Computed values

| formula | symmetry | functional | color coordinate L* | CIE a* | CIE 1976 b* coordinate | colour coordinate C* (CIELAB) |
|---|---|---|---|---|---|---|
| CsCl-type YTl | Pm$\bar{3}$m | r2SCAN | 84 | -2 | 2 | 3 |
| ZrTaMoIr | F$\bar{4}$3m | r2SCAN | 80 | 1 | -6 | 6 |
| CaLa$_2$Si$_2$ | P4/mbm | r2SCAN | 75 | 4 | 1 | 4 |
| Hf2Au3 | P4/nmm | r2SCAN | 75 | -2 | -3 | 3 |
| La$_2$PtZn$_3$Ga$_4$ | P$\bar{4}$m2 | r2SCAN | 80 | 0.00 | 3 | 3 |
| RhGaAl$_4$ | I4$_1$/amd | r2SCAN | 72 | 5 | -10 | 11 |
| La$_3$RhPt$_8$ | R$\bar{3}$m | r2SCAN | 81 | 2 | 3 | 3 |
| Sc3MgZn8 | P3m1 | r2SCAN | 82 | 0.00 | 8 | 8 |
| MgAg$_6$Zn$_5$ | Cmmm | r2SCAN | 83 | 14 | 3 | 14 |
| La$_3$InGe$_2$ | Immm | r2SCAN | 75 | 0.00 | -4 | 4 |
| Pd$_2$Ag$_4$Au$_3$ | C2/m | r2SCAN | 80 | 2 | 5 | 6 |
| Sc$_4$PdCu$_2$Al | R$\bar{3}$m | r2SCAN | 73 | 1 | 3 | 3 |